DFT-r2SCAN gives Ac1 Pd1 Si1 (space group P6_3/mmc) a unit cell volume of 145.4 Å³ and a number of formula units Z of 2.

DFT-r2SCAN gives La1 Pt2 Sr1 Zn2 (space group P-3m1) a unit cell volume of 138.3 Å³ and a number of formula units Z of 1.

DFT-HSE06 gives Al5 Mn2 Mo1 (space group I4/mmm) (remark: doubtful) a unit cell volume of 236.4 Å³, a number of formula units Z of 2 and a volume per atom of 14.77 Å³.

DFT (LDA) predicts that Co1 Mo1 W2 (space group Ama2) (remark: doubtful) has a unit cell volume of 224.1 Å³, a number of formula units Z of 4 and a volume per atom of 14.01 Å³.

r²SCAN+D3(BJ) predicts that Nb2 S7 Se3 Sn3 (space group Cm) has a unit cell volume (Z = 2) of 709.3 Å³.

DFT-r2SCAN predicts that wurtzite-stannite Cu2MnGeSe4 has a unit cell volume of 357.3 Å³ and a number of formula units Z of 2.

DFT-r2SCAN gives Rb2NaBO3 (space group C2) a unit cell volume (28 atoms) of 474.9 Å³.

PET-OMAD-S (machine-learned potential) gives Cd1 Te2 Zn1 (space group P3m1) a unit cell volume of 124.3 Å³ and a number of formula units Z of 1.

DFT-HSE06 gives Nb8 Pt1 (space group Fmmm) a unit cell volume (36 atoms) of 624.7 Å³.

r²SCAN+U gives NiFeO(PO4) (space group Pnma) a unit cell volume (32 atoms) of 346.2 Å³.

r²SCAN+rVV10 gives Cs1 Lu1 Mg1 Se3 (space group Cmcm) a unit cell volume of 720.0 Å³ and a number of formula units Z of 4.

PET-OMat-S (machine-learned potential) predicts that D022 VNi3 (space group I4/mmm) has a unit cell volume of 89.32 Å³ and a number of formula units Z of 2.